First-principles data

Q: What does r2SCAN give for InRu4Ti5 (P4/mmm)?
A: The permittivity at 633 nm (ε1) is 18 and the permittivity at 633 nm (ε2) is 34.

Q: What does r2SCAN give for CuIrNi2Sc4 (R-3m)?
A: The permittivity at 633 nm (ε1) is -2.7 and the permittivity at 633 nm (ε2) is 8.8.

Q: What does r2SCAN give for AlNiTi (P-62m)?
A: The permittivity at 633 nm (ε1) is -0.66 and the permittivity at 633 nm (ε2) is 27.

Task: estimate the r2SCAN result for Zn3Au2IrY3 (P-62m).
Answer: permittivity at 633 nm (ε1) -6.6 and permittivity at 633 nm (ε2) 14

Task: estimate the r2SCAN result for Ru4PdGa5 (P4/mmm).
Answer: permittivity at 633 nm (ε1) 2.4 and permittivity at 633 nm (ε2) 9.0

Q: What does r2SCAN give for Ga2ZnMg8 (Immm)?
A: The permittivity at 633 nm (ε1) is -26 and the permittivity at 633 nm (ε2) is 40.

Q: What does r2SCAN give for Rh3HfY2 (P-3m1)?
A: The permittivity at 633 nm (ε1) is -1.9 and the permittivity at 633 nm (ε2) is 12.

Task: estimate the r2SCAN result for GaZnPtIr (F-43m).
Answer: permittivity at 633 nm (ε1) -0.88 and permittivity at 633 nm (ε2) 16